First-principles data

crystal; functional; remark; result
InGaP2(100) [zincblende (110)]/tetragonal GeO2(110); r2SCAN+rVV10; -; "work of separation 0.747 J/m²; shortest distance across 1.66 Å; interface dipole -1.45 eV"
Mg2SiO4(100)/MoSe2(0001); r2SCAN+rVV10; -; "work of separation 0.452 J/m²; shortest distance across 2.70 Å; interface dipole 0.0306 eV"
Ta3N5(001)/rhombohedral InSe(0001); r2SCAN+rVV10; -; "work of separation 0.490 J/m²; shortest distance across 2.91 Å; interface dipole 0.275 eV"
Ti2GaC(0001)/Ti3O(0001); r2SCAN+rVV10; -; "work of separation 4.79 J/m²; shortest distance across 2.11 Å; contact potential 0.65 eV"
PdSi(011)/Bi2O2Se(112); r2SCAN+rVV10; this method failed a lab check: work of separation; work of separation 1.81 J/m²
F-43m NbFeSb(110) on Pmc21 AlInN2(100) [wurtzite (11-20)]; r2SCAN+rVV10; -; "work of separation 2.25 J/m²; shortest distance across 2.06 Å; interface dipole -0.05 eV"
GeAsSe(001)/BaTiF6(10-10); r2SCAN+rVV10; -; "work of separation 0.181 J/m²; shortest distance across 2.99 Å; interface dipole -0.0496 eV"
VIr3(111)/MnIr(101); r2SCAN+rVV10; -; "work of separation 5.57 J/m²; shortest distance across 2.65 Å; contact potential 0.52 eV"
ZnSe(100)/CaZrO3(010), fit 3; r2SCAN+rVV10; -; "work of separation 1.16 J/m²; shortest distance across 1.93 Å; interface dipole 0.744 eV"
Fm-3m SrS(100) on F-43m BAs(100); r2SCAN+rVV10; -; "work of separation 0.787 J/m²; shortest distance across 1.94 Å; interface dipole -1.82 eV"
P-4m2 HgCdTe2(001) [zincblende (100)] on P-3m1 MgBr2(0001); r2SCAN+rVV10; -; "work of separation 0.18 J/m²; shortest distance across 3.48 Å; interface dipole 0.22 eV"
TaRu(110)/Y6WO12(10-11); r2SCAN+rVV10; this method failed a lab check: work of separation; work of separation 2.64 J/m²
NaMgAs(101)/AlInP2(100) [zincblende (110)], fit 2; r2SCAN+rVV10; -; "work of separation 0.693 J/m²; shortest distance across 2.48 Å; interface dipole -1.92 eV"
Sn(110)/Ni3Sn4(20-1), fit 4; r2SCAN+rVV10; -; "work of separation 1.99 J/m²; shortest distance across 2.50 Å; contact potential 0.107 eV"
CoSi2(111)/hexagonal CdS(11-20); r2SCAN+rVV10; this method failed a lab check: work of separation; work of separation 1.10 J/m²
NiAl(110) bonded to V2C(110); r2SCAN+rVV10; -; "work of separation 3.71 J/m²; work of adhesion (at most twice the metal's surface energy) 3.71 J/m²; spacing 1.66 Å"